Task: estimate the r²SCAN with HSE06 band edges result for a P-on-O antisite defect in tetragonal LaZnPO (P4/nmm) (in the growth regime where the defect forms most readily).
Answer: formation energy with the Fermi level at midgap 3.63 eV

Q: What does r²SCAN+rVV10 with HSE06 band edges give for a Zr atom occupying a La lattice site in monoclinic CaLaAgTe₃ (P2₁/m) (in the growth regime where the defect forms most readily)?
A: The formation energy with the Fermi level at midgap is 1.15 eV.

Q: What does r²SCAN+rVV10 with HSE06 band edges give for a Si atom occupying an Al lattice site in tetragonal AgCuAl₂Te₄ (I4̄2m) (in the growth regime where the defect forms most readily)?
A: The formation energy with the Fermi level at midgap is 0.94 eV.

Task: estimate the r²SCAN with HSE06 band edges result for Mg on Cu's site in stannite Cu2HgGeS4 (I-42m) (in the growth that favours it most) (remark: further charges may be stable).
Answer: formation energy with the Fermi level at midgap 0.47 eV

Q: What does r²SCAN with HSE06 band edges give for an In-site vacancy in triclinic Bi₃In₄S₁₀ (P1̄) (2i site, fractional coordinates 0.13, 0.88, 0.06, growth regime where this defect forms most readily) (remark: further charges may be stable)?
A: The formation energy with the Fermi level at midgap is 1.84 eV.

Q: What does r²SCAN with HSE06 band edges give for a Zr-on-Sr antisite defect in triclinic SrZr(PO₄)₂ (P1̄) (in the growth regime where the defect forms most readily) (remark: further charges may be stable)?
A: The formation energy with the Fermi level at midgap is 1.19 eV.

Q: What does r²SCAN with HSE06 band edges give for interstitial Sc in Sc11Nb3O24 (P1) (in the growth that favours it most)?
A: The formation energy with the Fermi level at midgap is -0.13 eV.

Q: What does r²SCAN+rVV10 with HSE06 band edges give for a Dy-on-Na antisite defect in rhombohedral NaDySe₂ (R3̄m) (in the growth regime where the defect forms most readily) (remark: further charges may be stable)?
A: The formation energy with the Fermi level at midgap is -1.55 eV.

Task: estimate the r²SCAN with HSE06 band edges result for the H interstitial in skutterudite CoAs₃ (in the growth regime where the defect forms most readily).
Answer: formation energy with the Fermi level at midgap 1.67 eV

Task: estimate the r²SCAN with HSE06 band edges result for an O-site vacancy in rhombohedral LaAlO₃ (R3̄c) (in the growth regime where the defect forms most readily) (remark: further charges may be stable).
Answer: formation energy with the Fermi level at midgap -1.04 eV

Q: What does r²SCAN with HSE06 band edges give for interstitial Li in pyrite-type SnO2 (Pa-3) (in the growth that favours it most)?
A: The formation energy with the Fermi level at midgap is 0.62 eV.

Q: What does r²SCAN+rVV10 with HSE06 band edges give for the H interstitial in cubic CdSc₂Se₄ (Fd3̄m) (in the growth regime where the defect forms most readily) (remark: further charges may be stable)?
A: The formation energy with the Fermi level at midgap is 1.42 eV.

Q: What does r²SCAN+rVV10 with HSE06 band edges give for a F atom occupying a Se lattice site in monoclinic ordered GeSe₀.₅S₀.₅ (P2₁/m) (in the growth regime where the defect forms most readily)?
A: The formation energy with the Fermi level at midgap is 1.21 eV.

Task: estimate the r²SCAN with HSE06 band edges result for Ca on Li's site in Li2O (Fm-3m) (in the growth that favours it most).
Answer: formation energy with the Fermi level at midgap 2.00 eV

Task: estimate the r²SCAN with HSE06 band edges result for an Al atom occupying a Mg lattice site in tetragonal MgF₂ (in the growth regime where the defect forms most readily) (remark: further charges may be stable).
Answer: formation energy with the Fermi level at midgap -1.43 eV

Q: What does r²SCAN with HSE06 band edges give for an O-site vacancy in rhombohedral Ba₂MgB₆O₁₂ (R3̄) (18f (0.05, 0.22, 0.41), growth conditions giving the lowest defect formation energy)?
A: The formation energy with the Fermi level at midgap is 1.60 eV.

Q: What does r²SCAN+rVV10 with HSE06 band edges give for Sb on Se's site in GeAsSe (C2/m) (in the growth that favours it most)?
A: The formation energy with the Fermi level at midgap is 0.83 eV.

Task: estimate the r²SCAN with HSE06 band edges result for a Pm atom occupying a Ga lattice site in monoclinic GaAl₂As₃ (Cc) (in the growth regime where the defect forms most readily).
Answer: formation energy with the Fermi level at midgap 2.56 eV

Q: What does r²SCAN with HSE06 band edges give for the H interstitial in cubic Bi₃Al₅O₁₂ (Ia3̄d) (in the growth regime where the defect forms most readily)?
A: The formation energy with the Fermi level at midgap is 1.09 eV.

Task: estimate the r²SCAN with HSE06 band edges result for the H interstitial in monoclinic Na₃BP₂ (P2₁/c) (in the growth regime where the defect forms most readily).
Answer: formation energy with the Fermi level at midgap 1.10 eV

Q: What does r²SCAN+rVV10 with HSE06 band edges give for a F atom occupying an O lattice site in alpha-V₂O₅ (Pmmn) (4e site, x = 0.25, y = 0.1, z = 0.49, in the growth limit that most favours the defect)?
A: The formation energy with the Fermi level at midgap is -0.40 eV.

Task: estimate the r²SCAN with HSE06 band edges result for a B-site vacancy in δ-BiB₃O₆ (Wyckoff position 4a at (0.0, 0.82, 0.08), chemical potentials most favourable to the defect) (remark: further charges may be stable).
Answer: formation energy with the Fermi level at midgap 1.30 eV

Q: What does r²SCAN+rVV10 with HSE06 band edges give for a W atom occupying a Sb lattice site in triclinic CsSbH₂Cl₈ (P1̄) (Δμ from equilibrium with the host's decomposition products) (remark: further charges may be stable)?
A: The formation energy with the Fermi level at midgap is 0.01 eV.

Q: What does r²SCAN+rVV10 with HSE06 band edges give for a Mg-on-Ba antisite defect in trigonal BaMg₂Sb₂ (P3̄m1) (in the growth regime where the defect forms most readily)?
A: The formation energy with the Fermi level at midgap is 0.64 eV.